{"formula": "B2NP", "sg": "Cmm2", "xc": "PBE+D3(BJ)", "cell volume V [Å³]": 100.6, "number of atoms in the cell": 8, "volume per atom [Å³]": 12.57}
{"formula": "HfSnSe4", "sg": "Pc", "xc": "DFT-PBE", "cell volume V [Å³]": 291.8, "number of formula units Z": 2, "volume per atom [Å³]": 24.32}
{"formula": "ordered Ge0.5Si0.5C", "sg": "R3m", "xc": "DFT (LDA)", "cell volume V (hexagonal axes, 12 atoms) [Å³]": 136.8}
{"formula": "Co2Fe5", "sg": "C2/m", "xc": "MEAM (force field)", "cell volume V (Z = 2) [Å³]": 161.5}
{"formula": "CrNiO4", "sg": "Cmcm", "xc": "DFT-r2SCAN", "cell volume V [Å³]": 271.9, "number of atoms in the cell": 24}
{"formula": "Al5As2N2Sb", "sg": "R3m", "xc": "vdW-DF-cx", "cell volume V (hexagonal axes, 30 atoms) [Å³]": 563.1, "volume per atom [Å³]": 18.77}
{"formula": "Ag3ClI2", "sg": "Imm2", "xc": "DFT-r2SCAN", "cell volume V (Z = 2) [Å³]": 387.1}
{"formula": "C8H24Cl2CuN4O8", "sg": "P-1", "xc": "r2SCAN+rVV10", "cell volume V (47 atoms) [Å³]": 397.1, "volume per atom [Å³]": 8.450}
{"formula": "Ga2IrTh3Zn3", "sg": "P-62m", "xc": "DFT-r2SCAN", "cell volume V (9 atoms) [Å³]": 192.3}
{"formula": "Ag16Ge7Mg8O32Si", "sg": "I-4", "xc": "DFT-r2SCAN", "cell volume V [Å³]": 1746, "number of formula units Z": 2}
{"formula": "Al2NiTi", "sg": "Cmcm", "xc": "HISS", "cell volume V (16 atoms) [Å³]": 225.1, "volume per atom [Å³]": 14.07}
{"formula": "Al4CuRh3", "sg": "Pmmm", "xc": "SevenNet-l3i5 (machine-learned potential)", "cell volume V (Z = 1) [Å³]": 108.3, "volume per atom [Å³]": 13.54}
{"formula": "Cl2OTa", "sg": "C2/m", "xc": "DFT-r2SCAN", "cell volume V (16 atoms) [Å³]": 337.6}
{"formula": "CaLa2NSn", "sg": "P4/mmm", "xc": "DFT-r2SCAN", "cell volume V (5 atoms) [Å³]": 128.4}
{"formula": "MnO4Pt", "sg": "P21212", "xc": "r2SCAN+U", "cell volume V (Z = 2) [Å³]": 119.4}
{"formula": "SrCaTa2Nb2O12", "sg": "P2/c", "xc": "r2SCANh", "cell volume V (36 atoms) [Å³]": 465.5}
{"formula": "Ga4In2O9", "sg": "P-3c1", "xc": "DFT-HSE06", "cell volume V [Å³]": 318.0, "number of atoms in the cell": 30, "volume per atom [Å³]": 10.60}
{"formula": "ordered In0.5Al0.5As0.5Sb0.5", "sg": "P3m1", "xc": "PET-MAD-S 1.6 (machine-learned potential)", "cell volume V [Å³]": 114.5, "number of atoms in the cell": 4}
{"formula": "K2MgSe4Sn", "sg": "I-42m", "xc": "r2SCAN+rVV10", "cell volume V (Z = 2) [Å³]": 440.0}
{"formula": "Al2HgPoTe3", "sg": "Cm", "xc": "r2SCAN+rVV10", "cell volume V (Z = 2) [Å³]": 458.9, "volume per atom [Å³]": 32.78}
{"formula": "GaInO6Sc2", "sg": "R3", "xc": "MACE-MPA-0 (machine-learned potential)", "cell volume V (hexagonal axes) [Å³]": 354.3, "number of formula units Z": 3}
{"formula": "CoMnNi8Pd2", "sg": "I4mm", "xc": "DFT-PBEsol", "cell volume V [Å³]": 271.9, "number of atoms in the cell": 24}
{"formula": "zinc blende GeSi", "sg": "F-43m", "xc": "MACE-MPA-0 (machine-learned potential)", "cell volume V [Å³]": 173.6, "number of formula units Z": 4}
{"formula": "BFTe", "sg": "R3m", "xc": "DFT (LDA)", "cell volume V (hexagonal axes) [Å³]": 168.4, "number of atoms in the cell": 9}
{"formula": "antifluorite Na2Te", "xc": "DFT (LDA)", "cell volume V (12 atoms) [Å³]": 359.8}
{"formula": "Al3PtTi2", "sg": "R-3m", "xc": "r2SCAN+SOC", "cell volume V (hexagonal axes) [Å³]": 280.1, "number of formula units Z": 3}
{"formula": "Zr8NiPdGa2", "sg": "P422", "xc": "DFT-r2SCAN", "cell volume V (12 atoms) [Å³]": 238.4}
{"formula": "O6Ti2W", "sg": "C2", "xc": "DFT-HSE06", "remark": "doubtful", "cell volume V [Å³]": 372.0, "number of atoms in the cell": 18, "volume per atom [Å³]": 20.67}
{"formula": "PdPb5Bi4", "sg": "I4/m", "xc": "DFT-PBE", "cell volume V [Å³]": 1263, "number of formula units Z": 4, "volume per atom [Å³]": 31.57}
{"formula": "Cu2O2Pb", "sg": "I41/amd", "xc": "DFT-r2SCAN", "cell volume V [Å³]": 300.3, "number of formula units Z": 4}
{"formula": "Zr5S8", "sg": "C2/m", "xc": "DFT-r2SCAN", "cell volume V [Å³]": 563.9, "number of formula units Z": 2}
{"formula": "Cu3Ti2", "sg": "Cmcm", "xc": "DFT-PBEsol", "cell volume V (Z = 4) [Å³]": 267.1}